Simulation summary

[r2SCAN+rVV10] Nd2SbTe3 (P21/m): E_form = -1.46 eV/atom
[r²SCAN] MgAlCH (P63mc): E_form = -0.15 eV/atom
[r²SCAN] Be3ZnTe4 (I-42m): E_form = -0.48 eV/atom
[r²SCAN] N3Br (Pm): E_form = 0.85 eV/atom
[PBE] NbCl4 (C2/m): E_form = -1.35 eV/atom; vs measured: NbCl4 (orthorhombic): formation enthalpy -694.5 kJ/mol (298 K)
[r²SCAN] SnAuCu (I4/mmm): E_form = -0.06 eV/atom
[r²SCAN] LaPtAlSi2 (I4mm): E_form = -0.88 eV/atom
[r²SCAN] WHo3N4 (Pm-3m): E_form = -1.41 eV/atom